Ba3Np2VO9 in Cc, 237Np Mössbauer spectrum | DFT (r2SCAN) | mean isomer shift against NpAl2: -24 mm/s